Calculated properties

According to r2SCAN with HSE06 band edges, interstitial O in BaCl2·H2O (Pnma) (in the growth that favours it most) has a formation energy at the VBM for charge state +3 of 1.79 eV, a formation energy at the VBM for charge state +2 of 1.16 eV, a formation energy at the VBM for charge state 0 of 2.24 eV, a formation energy at the VBM for charge state -1 of 5.64 eV and a formation energy at the VBM for charge state -2 of 7.70 eV.